formula, space group, method, result
Mn2FeGe5, P-4n2, r²SCAN, isochoric heat capacity (50 K) 48.0 J/(mol K); isochoric heat capacity (100 K) 118.4 J/(mol K); isochoric heat capacity (200 K) 171.2 J/(mol K); isochoric heat capacity (298 K) 185.6 J/(mol K); isochoric heat capacity (600 K) 196.0 J/(mol K); isochoric heat capacity (1000 K) 198.4 J/(mol K)
C4H8BNaO4, C2/c, r2SCAN+rVV10, vibrational entropy (50 K) 23 J/(mol K); vibrational entropy (100 K) 65 J/(mol K); vibrational entropy (200 K) 135 J/(mol K); vibrational entropy (298 K) 193 J/(mol K); vibrational entropy (600 K) 347 J/(mol K); vibrational entropy (1000 K) 508 J/(mol K)